Simulation summary

Ga₂Mn₂V₃ (space group R3̄m) by r²SCAN => logarithmic volume derivative of the magnetic moment 1.73, bulk modulus 116 GPa
CaP₂O₆ (calcium metaphosphate) (space group Cc), substitutional Na impurity at the Ca site (Na_{Ca}), Wyck. 4a, frac. coords. 0 0.05 0, most defect-favoring growth limit by r2SCAN with HSE06 band edges (remark: further charges may be stable) => formation energy for E_F in the middle of the band gap -0.37 eV
monoclinic copper(II) fluoride (space group P2₁/c), (111̄) slab, outermost layer F, subsurface F and 2 Cu, from the bulk band edges by r²SCAN => surface ionization energy 7.26 eV
Lu2(CN2)3 (space group R-3c) by r²SCAN => first moment of the normalized lutetium partial phonon density of states 125 cm-1, first moment of the normalized carbon partial phonon density of states 870 cm-1, first moment of the normalized nitrogen partial phonon density of states 588 cm-1
NaSi₁₇ type-II silicon clathrate by r²SCAN => Im ε_inter at ħω = 3 eV 8.7, Im ε_inter at ħω = 5 eV 18
MoO₁₂P₃TiZn (space group R3c) by r2SCAN+U => bulk elastic modulus 137 GPa
CN₂O₄Pr₂Si (space group P1̄) by r2SCAN shifted to the HSE06 gap => n_∞ 1.92, optical permittivity ε_opt 3.69, optical constant n at 589 nm 1.96, Δn (long-wavelength limit) 0.287, birefringence Δn at 589 nm 0.315, Abbe's number 37
MgN₄Nb₂Sc (space group P2/m) by r²SCAN => Im ε_inter at ħω = 3 eV 8.5, Im ε_inter at ħω = 5 eV 4.1
Cl₄Mn₃Te₂ (space group Pnnm) by HSE06+D3 => calculated minimum direct band gap 1.82 eV, mass density 4.36 g/cm3
P₆S₁₈Zn₄ (space group C2/m), H interstitial (Hᵢ) by r2SCAN+rVV10 with HSE06 band edges => 0–0 transition energy for hole capture starting from charge state -1 1.45 eV, lattice reorganization energy λ (h⁺ capture, initial q = -1) 0.59 eV, photoluminescence peak energy for radiative recombination of a valence-band hole with the defect in charge state -1 0.86 eV, 300 K emission peak width (FWHM) for capture of a VBM hole by the -1 charge state 0.47 eV
CrN₃Sr₂ (space group P1̄), (010) slab, outermost layer Sr, subsurface N by r²SCAN (remark: The ionisation energy lies outside the usual range, so it may be wrong) => Δz of surface Sr (positive away from the slab center) -0.21 Å
AlInO₄Zn (space group Cmcm), calculated at 300 K by r²SCAN => a-axis phonon thermal conductivity κ_ph 14 W m⁻¹ K⁻¹, κ_L along b 16 W m⁻¹ K⁻¹, κ_L along c 21 W m⁻¹ K⁻¹
Pnma Ni₂Si(101) with a Pnma Cr₃C(010) overlayer by r2SCAN+rVV10 => interfacial work of separation 5.13 J m-2, shortest interfacial contact distance 2.25 Å, contact potential -0.78 eV
BaCaGaF7 (space group P2/c), electrons by r2SCAN + SOC => thermoelectric power at room temperature and a carrier density of 1e+18 cm⁻³ -429 μV K⁻¹, thermoelectric power at room temperature and a carrier density of 1e+19 cm⁻³ -238 μV K⁻¹, thermoelectric power at room temperature and a carrier density of 1e+20 cm⁻³ -79 μV K⁻¹
Y3Pt3In2Sn (space group Amm2) by r²SCAN => minimum Pt–Sn interatomic distance 2.75 Å, minimum Pt–In interatomic distance 2.79 Å, minimum Y–Pt interatomic distance 3.01 Å
Ga₃In₅Mg₃ (space group P6̄2m) by r²SCAN => unscreened Drude plasma energy 6.86 eV, lowest unscreened intraband plasma energy over electric-field directions 6.31 eV, lowest plasmon excitation energy 11.92 eV, −ε′/ε″ (633 nm) 2.2, total solar absorptance of an opaque surface 13 %, daylight transmittance of a 10 nm film 18 %